Computed values

Compound & Space group & Functional & Result \\
\hline
Ag$_{3}$SbO$_{4}$ & R3c & DFT (r2SCAN) & conventional cell volume (hexagonal axes) 739.9 Å³; number of formula units Z 6 \\
ordered Ta$_{0.6}$Nb$_{0.4}$C & C2/m & DFT (PBEsol) & unit cell volume (20 atoms) 219.7 Å³; volume per atom 10.98 Å³ \\
Sn2SSe3 & P3m1 & PBE+D3(BJ) & cell volume 148.8 Å³; number of formula units Z 1 \\
TlSbSe$_{2}$ & R-3m & DFT (r2SCAN) & conventional cell volume (hexagonal axes) 345.3 Å³; number of atoms in the cell 12 \\
V$_{5}$CoAs$_{3}$ & P6$_{3}$/mcm & DFT (PBE) & volume of the unit cell 242.1 Å³; number of formula units Z 2 \\
NaAlGe & P4/nmm & OFR2 & volume of the conventional unit cell (Z = 2) 125.1 Å³ \\
PbGa$_{4}$O$_{8}$ & C2/m & hybrid DFT (HSE06) & cell volume V 309.9 Å³; number of atoms in the cell 26 \\
TlLaTe$_{2}$ & R3m & DFT (PBEsol) & cell volume V (hexagonal axes) 438.7 Å³; number of formula units Z 3 \\
Ti$_{2}$Au$_{5}$As$_{2}$ & I4/mmm & r2SCAN+rVV10 & conventional cell volume (Z = 2) 325.8 Å³ \\
Ta$_{4}$O$_{5}$ & Cmmm & DFT (r2SCAN) & volume of the conventional unit cell 219.8 Å³; number of atoms in the cell 18 \\
CeFe2F8 & Cm & r2SCAN+U & unit-cell volume 288.6 Å³; number of formula units Z 2; volume per atom 13.12 Å³ \\
NbHf5C6 & P-3m1 & r2SCAN+SOC & unit-cell volume (Z = 1) 146.9 Å³ \\